First-principles data

Crystal, Space group, Functional, C_p at 300 K (MLIP) [J/(mol K)], experiment
Ga2Te5, "I4/m, no. 87", "a learned potential, quasi-harmonic to first order, at constant pressure, without any electrons' part, on a structure that the potential relaxed and DFT didn't", 170.1, -
CuGa3P2Se2, "P-4m2, no. 115", "a learned potential, quasi-harmonic to first order, at constant pressure, without any electrons' part, on a structure that the potential relaxed and DFT didn't", 181.6, -
perovskite CaHfO3, -, "a learned potential, quasi-harmonic to first order, at constant pressure, without any electrons' part, on a structure that the potential relaxed and DFT didn't", 100.5, -
OsSb2, "Pnnm, no. 58", "a learned potential, quasi-harmonic to first order, at constant pressure, on a structure that the potential relaxed and DFT didn't", 71.7, -
Y5AsSe4, "Immm, no. 71", "a learned potential, quasi-harmonic to first order, at constant pressure, without any electrons' part, on a structure that the potential relaxed and DFT didn't", 242, -
TiIr3Al2, P4/mmm, "a learned potential, quasi-harmonic to first order, at constant pressure, without any electrons' part, on a structure that the potential relaxed and DFT didn't", 136.8, -
La3AsS2, "I4/mmm, no. 139", "a learned potential, quasi-harmonic to first order, at constant pressure, without any electrons' part, on a structure that the potential relaxed and DFT didn't", 143.4, -
Hf2ZrSi2, Pmc21, "a learned potential, quasi-harmonic to first order, at constant pressure, on a structure that the potential relaxed and DFT didn't", 114.0, -
Cu4AgZn4Ga, "P4/m, no. 83", "a learned potential, quasi-harmonic to first order, at constant pressure, without any electrons' part, on a structure that the potential relaxed and DFT didn't", 250, -
Pt4Cu3Sn, "R-3m, no. 166", "a learned potential, quasi-harmonic to first order, at constant pressure, without any electrons' part, on a structure that the potential relaxed and DFT didn't", 196.8, -
CaNiN, "P4_2/mmc, no. 131", "a learned potential, quasi-harmonic to first order, at constant pressure, without any electrons' part, on a structure that the potential relaxed and DFT didn't", 61.2, -
CsK2As, Fm-3m, "a learned potential, quasi-harmonic to first order, at constant pressure, without any electrons' part, on a structure that the potential relaxed and DFT didn't", 106.8, -
HfZr4C4, I4/m, "a learned potential, quasi-harmonic to first order, at constant pressure, without any electrons' part, on a structure that the potential relaxed and DFT didn't", 174.6, -
Cu6Mn13Ga5Te24, "C222, no. 21", "a learned potential, quasi-harmonic to first order, at constant pressure, without any electrons' part, on a structure that the potential relaxed and DFT didn't", 1157, -
Sc2WC2, "C2/c, no. 15", "a learned potential, quasi-harmonic to first order, at constant pressure, without any electrons' part, on a structure that the potential relaxed and DFT didn't", 95.5, -
HfO2, "P2_1/c, no. 14", "a learned potential, quasi-harmonic to first order, at constant pressure, without any electrons' part, on a structure that the potential relaxed and DFT didn't", 56.4, HfO2 (phase not stated): heat capacity 60.3 J/(mol K) (298 K)